DFT results

Calculations on Ba2ZrTiO6 (space group P4mm, tetragonal) with MACE-MPA-0 (machine-learned potential) yield a unit cell volume of 144.7 Å³ and a number of atoms in the cell of 10.
Calculations on ZnSnGePAs (space group P1, triclinic) with DFT-PBEsol yield a unit cell volume of 107.3 Å³ and a number of formula units Z of 1.
Calculations on K2OsBr6 (space group Fm-3m, cubic) with DFT-PBE yield a unit cell volume of 1170 Å³ and a number of atoms in the cell of 36.
With WC, we obtain for γ′-Ni3Al (space group Pm-3m, cubic) a volume of the unit cell of 43.69 Å³, a number of atoms in the cell of 4 and a volume per atom of 10.92 Å³.